{"compound": "Ca2Mg(CO3)3", "space_group": "Cc", "method": "DFT (r2SCAN)", "Debye mean of the sound speeds [km/s]": 4.05, "highest sound speed in any direction [km/s]": 7.93, "lowest sound speed in any direction [km/s]": 3.10, "acoustic impedance of a polycrystal [MRayl]": 18.7, "least lattice thermal conductivity at 300 K by Cahill's model [W/(m K)]": 1.25}
{"compound": "Al8SbAs7", "space_group": "F-43m, #216", "method": "DFT (r2SCAN)", "Debye mean of the sound speeds [km/s]": 3.71, "highest sound speed in any direction [km/s]": 6.21, "lowest sound speed in any direction [km/s]": 2.79, "acoustic impedance of a polycrystal [MRayl]": 22.1, "least lattice thermal conductivity at 300 K by Cahill's model [W/(m K)]": 0.77}